Calculated properties

Ag2HgGeSSe3 (space group Cm), -0.5% biaxial strain in the (001) plane / HSE12s / calculated energy gap 0.90 eV
AlIn5NAs5 (space group Cm, No. 8) / r²SCAN / heat of formation -0.32 eV per atom
C12H8Cu3N14O6 (space group P-1, No. 2) / r2SCAN+rVV10 / calculated energy gap 1.14 eV
Y3Rh2Si2 (space group Pbcm) / r²SCAN / μ_0M_s 0.051 T / Fermi-level spin polarization 7 %
HfZrPt6 (space group P4/mmm) / r²SCAN / Hf 5d contribution to N(EF) in states per eV per Hf atom 0.043 / Zr 4d contribution to N(EF) in states per eV per Zr atom 0.079 / Pt 5d contribution to N(EF) in states per eV per Pt atom 0.020
Pm-3m NdB6(111) on Pna21 CdP2(110) / r2SCAN+rVV10 with HSE06 band edges (remark: this method failed a lab check: a barrier's change between two metals on one substrate; 4f levels left out) / Schottky barrier to the conduction band 0.808 eV / Schottky barrier to the valence band 1.31 eV
ZrO2(210) (polar orthorhombic hafnia structure) covered by Ni(111) / r2SCAN+rVV10 with HSE06 band edges / Schottky barrier to the conduction band 2.10 eV [experiment: Ni on ZrO2: Schottky barrier for electrons 3.2 eV (ALD film on (100) Si, internal photoemission)]
BaNa4As2 (space group R-3m, No. 166) / HSE06 / electron band mass 0.12 m_0
C20H26N4 (space group P-1, No. 2) / r2SCAN+rVV10 / mean atomic volume 8.3 Å³ per atom
L12 ZrPt3 (space group Pm-3m) / r2SCAN + SOC (remark: The undoped crystal's own electrons and holes change the coefficient by 10 μV/K or more up to 10²⁰ per cm³ at 300 K, up to 10²⁰ at 600 K and up to 10²⁰ at 900 K, and the second set's often at heavier doping and lower temperature too. Those values, of which some even have their sign reversed, hang on the overlap, and on giving electrons and holes the same relaxation time. HSE06 gives these bands no gap) / Seebeck coefficient at zero doping and T = 300 K -12 μV K⁻¹ / Seebeck coefficient at zero doping and T = 600 K -20 μV K⁻¹ / Seebeck coefficient at zero doping and T = 900 K -24 μV K⁻¹
As15Te2S16Br15 (space group P1, No. 1) / HSE06+D3 / calculated E_gap with SO coupling 2.10 eV / density 4.29 g cm⁻³ / ΔE vs. competing phases 18 meV per atom
Zr4CoS8 (space group C2/m, No. 12) / r²SCAN (remark: metallic, and in good metals electrons carry most of the heat) / bulk-to-shear modulus ratio 1.57 / vl 5.12 km s⁻¹ / transverse acoustic velocity 3.00 km s⁻¹ / Debye velocity 3.33 km s⁻¹ / Debye temp. 362 K / minimal lattice thermal conductivity (k_min) 0.83 W/m·K